First-principles data

Ba2Zn2As2O [C2/m] was studied in r²SCAN, where its position of the strongest infrared absorption band equals 390 cm^-1, its intensity of the strongest infrared line equals 1249 km/mol, its total integrated IR intensity equals 3694 km/mol and its frequency of the highest polar LO mode equals 460 cm^-1. Na2NiVF7 [Imma] was studied in r²SCAN+U and HSE06, where its position of the strongest infrared absorption band equals 523 cm^-1, its intensity of the strongest infrared line equals 537 km/mol, its total integrated IR intensity equals 2637 km/mol and its frequency of the highest polar LO mode equals 636 cm^-1. two-layer pseudowollastonite (CaSiO3) was studied in r²SCAN, where its position of the strongest infrared absorption band equals 1062 cm^-1, its intensity of the strongest infrared line equals 737 km/mol, its total integrated IR intensity equals 3221 km/mol and its frequency of the highest polar LO mode equals 1171 cm^-1. wurtz-kesterite Li2ZnSnS4 was studied in r²SCAN, where its position of the strongest infrared absorption band equals 345 cm^-1, its intensity of the strongest infrared line equals 328 km/mol, its total integrated IR intensity equals 2547 km/mol and its frequency of the highest polar LO mode equals 421 cm^-1. Within r²SCAN+rVV10 and r²SCAN, Hg3(BO3)2 [R-3c] is found to have a position of the strongest infrared absorption band of 1279 cm^-1, an intensity of the strongest infrared line of 3138 km/mol, a total integrated IR intensity of 7583 km/mol and a frequency of the highest polar LO mode of 1359 cm^-1. ZnGaAlS4 [I-4] was studied in r²SCAN, where its position of the strongest infrared absorption band equals 425 cm^-1, its intensity of the strongest infrared line equals 916 km/mol, its total integrated IR intensity equals 2512 km/mol and its frequency of the highest polar LO mode equals 481 cm^-1. Within r²SCAN+U and HSE06, ZnFeTi(PO4)3 [R3c] is found to have a position of the strongest infrared absorption band of 915 cm^-1, an intensity of the strongest infrared line of 4109 km/mol, a total integrated IR intensity of 21577 km/mol and a frequency of the highest polar LO mode of 1273 cm^-1. Sb4Se3S3 [P21/m] was studied in r²SCAN+rVV10 and r²SCAN, where its position of the strongest infrared absorption band equals 94 cm^-1, its intensity of the strongest infrared line equals 1945 km/mol, its total integrated IR intensity equals 6425 km/mol and its frequency of the highest polar LO mode equals 328 cm^-1. VCoGe [F-43m] was studied in r²SCAN, where its position of the strongest infrared absorption band equals 300 cm^-1, its intensity of the strongest infrared line equals 3099 km/mol, its total integrated IR intensity equals 3247 km/mol and its frequency of the highest polar LO mode equals 378 cm^-1. Within r²SCAN, ZnInON [Pmc21] is found to have a position of the strongest infrared absorption band of 386 cm^-1, an intensity of the strongest infrared line of 655 km/mol, a total integrated IR intensity of 2904 km/mol and a frequency of the highest polar LO mode of 667 cm^-1. Within r²SCAN, Cs2Al2O(PO4)2 [P-1] is found to have a position of the strongest infrared absorption band of 1008 cm^-1, an intensity of the strongest infrared line of 1954 km/mol, a total integrated IR intensity of 8906 km/mol and a frequency of the highest polar LO mode of 1239 cm^-1. GaAl2Te3 [C2/m] was studied in r²SCAN+rVV10 and r²SCAN, where its position of the strongest infrared absorption band equals 260 cm^-1, its intensity of the strongest infrared line equals 341 km/mol, its total integrated IR intensity equals 981 km/mol and its frequency of the highest polar LO mode equals 373 cm^-1. YbClF [P4/nmm] was studied in r²SCAN, where its position of the strongest infrared absorption band equals 226 cm^-1, its intensity of the strongest infrared line equals 185 km/mol, its total integrated IR intensity equals 513 km/mol and its frequency of the highest polar LO mode equals 381 cm^-1. AlH3 [Cmcm] was studied in r²SCAN, where its position of the strongest infrared absorption band equals 1768 cm^-1, its intensity of the strongest infrared line equals 1606 km/mol, its total integrated IR intensity equals 8831 km/mol and its frequency of the highest polar LO mode equals 1994 cm^-1.